Computed values

- Mn2CoB2 (manganese cobalt boride) in P4/mbm, #127, (201) surface: r2SCAN meta-GGA WF 4.9 eV
- Hf-Pd-Au compound Hf2PdAu3 in P4mm, #99, (110) surface, 9.9 Å thick film: HSE06 hybrid DFT WF 4.6 eV
- CmSi2 in I41/amd, (001) surface, ending in Si over Cm: r2SCAN meta-GGA WF 4.5 eV
- Sr-Mg compound Sr2Mg17 in P6_3/mmc, #194, (10-10) surface, a half-occupied layer of Mg termination above SrMg6: r2SCAN meta-GGA WF 3.5 eV
- NdPd2O4 (neodymium palladium oxide) in I4_1/a, #88, (101) surface, O termination above O and 3 Pd: r2SCAN meta-GGA WF 5.8 eV
- MgNi5P2 (magnesium nickel phosphide) in Immm, #71, (010) surface, 9.6 Å thick film: DFT (PBEsol) WF 4.2 eV
- La3MgO in Pm-3m, (111) surface, ending in La3Mg over O: r²SCAN+rVV10 WF 3.1 eV
- TiIrGe (titanium iridium germanide) in Ima2, #46, (110) surface: r2SCAN meta-GGA WF 4.3 eV
- Au-Cu compound Au3Cu7 in C2/m, #12, (100) surface, 19.9 Å thick film: HSE06 hybrid DFT WF 4.5 eV
- Lu-Fe-Co compound Lu3Fe7Co2 in R-3m, #166, (01-18) surface: r2SCAN meta-GGA WF 3.8 eV
- Ca-Cu compound Ca2Cu in Pnma, #62, (100) surface, Cu termination above 2 Ca: r²SCAN+rVV10 WF 3.0 eV
- La-Ti-Al compound LaTi2Al20 in Fd-3m, #227, (111) surface, 3 Al termination above TiAl3: r2SCAN meta-GGA WF 4.4 eV
- HfPtGe (hafnium platinum germanide) in Pnma, #62, (001) surface, 7.6 Å thick film: WC WF 3.4 eV
- MnRhGe (manganese rhodium germanide) in P6_3/mmc, #194, (11-24) surface: r2SCAN meta-GGA WF 4.4 eV
- La7GaBi2N2 (lanthanum gallium bismuth nitride) in I4/mmm, #139, (101) surface, Bi termination above La: r²SCAN+rVV10 WF 3.1 eV
- V3Se4 (vanadium selenide) in P6_3/m, #176, (11-20) surface: DFT (PBEsol) WF 4.7 eV